DFT results

r²SCAN gives AtLi<sub>2</sub>O<sub>6</sub>Y (R-3) a distance to the next valence band of 0.00 eV.